At the r²SCAN level, Ir3Y2Si (space group R-3m) shows an interband ε2 (3 eV) of 15 and an interband ε2 (5 eV) of 8.4.

According to HSE06, C14H20N4S (space group P2_1) has a calculated band gap of 2.84 eV.

According to r²SCAN, SnGa3Au4Ba2 (space group P-4m2) has a width of hyperbolic range of 0.00 eV and a mean interband ε2 from 800 to 2500 nm of 36.

At the r2SCAN+rVV10 level, C18H30Cl2O2P2PtS2 (space group P-1) shows a distance to the next valence band of 0.15 eV.